With DFT-r2SCAN, we obtain for matlockite-type SrBrF (space group P4/nmm) a root-mean-square displacement of Sr along one axis at 298 K of 0.101 angstrom, a root-mean-square displacement of Br along one axis at 298 K of 0.114 angstrom and a root-mean-square displacement of F along one axis at 298 K of 0.108 angstrom.

With r²SCAN+U, we obtain for MnGa4O8 (space group C2/m) a root-mean-square displacement of Mn along one axis at 298 K of 0.056 angstrom, a root-mean-square displacement of Ga along one axis at 298 K of 0.062 angstrom and a root-mean-square displacement of O along one axis at 298 K of 0.074 angstrom.

With DFT-r2SCAN, we obtain for pyrochlore gadolinium digermanate a root-mean-square displacement of Gd along one axis at 298 K of 0.070 angstrom, a root-mean-square displacement of Ge along one axis at 298 K of 0.052 angstrom and a root-mean-square displacement of O along one axis at 298 K of 0.066 angstrom.

With DFT-r2SCAN, we obtain for LuZnPO (space group R-3m) a root-mean-square displacement of Lu along one axis at 298 K of 0.069 angstrom, a root-mean-square displacement of Zn along one axis at 298 K of 0.092 angstrom, a root-mean-square displacement of P along one axis at 298 K of 0.077 angstrom and a root-mean-square displacement of O along one axis at 298 K of 0.078 angstrom.

With r²SCAN+rVV10, we obtain for Cs3Sr2PaS6 (space group C2/m) a root-mean-square displacement of Cs along one axis at 298 K of 0.140 angstrom, a root-mean-square displacement of Sr along one axis at 298 K of 0.103 angstrom, a root-mean-square displacement of Pa along one axis at 298 K of 0.084 angstrom and a root-mean-square displacement of S along one axis at 298 K of 0.106 angstrom.

Calculations on La3MgAlSe7 (space group P6_3) with r²SCAN+rVV10 yield a root-mean-square displacement of La along one axis at 298 K of 0.099 angstrom, a root-mean-square displacement of Mg along one axis at 298 K of 0.101 angstrom, a root-mean-square displacement of Al along one axis at 298 K of 0.098 angstrom and a root-mean-square displacement of Se along one axis at 298 K of 0.097 angstrom.

Calculations on ferric iodate (Fe(IO3)3) (space group P6_3) with DFT-r2SCAN yield a root-mean-square displacement of Fe along one axis at 298 K of 0.098 angstrom, a root-mean-square displacement of I along one axis at 298 K of 0.102 angstrom and a root-mean-square displacement of O along one axis at 298 K of 0.126 angstrom.

Calculations on KTb2CuS4 (space group Cmcm) with DFT-r2SCAN yield a root-mean-square displacement of K along one axis at 298 K of 0.131 angstrom, a root-mean-square displacement of Tb along one axis at 298 K of 0.084 angstrom, a root-mean-square displacement of Cu along one axis at 298 K of 0.110 angstrom and a root-mean-square displacement of S along one axis at 298 K of 0.092 angstrom.